{"compound": "monoclinic MnSrNa2Br8", "space_group": "P2/m, No. 10", "method": "r2SCAN+U+rVV10", "depth of the other spin channel's band edge below the valence band maximum [eV]": 0.12, "spin splitting between the conduction band edges [eV]": 2.49}
{"compound": "triclinic C22H36CoN6O12", "space_group": "P-1, No. 2", "method": "r2SCAN+rVV10", "depth of the other spin channel's band edge below the valence band maximum [eV]": 0.38, "spin splitting between the conduction band edges [eV]": 0.22}
{"compound": "tetragonal NiRb3O2", "space_group": "P4_12_12, No. 92", "method": "r²SCAN", "depth of the other spin channel's band edge below the valence band maximum [eV]": 0.49, "spin splitting between the conduction band edges [eV]": 0.38}
{"compound": "tetragonal TcTlCsF6", "space_group": "P4_2nm, No. 102", "method": "r²SCAN", "depth of the other spin channel's band edge below the valence band maximum [eV]": 1.96, "spin splitting between the conduction band edges [eV]": 0.99}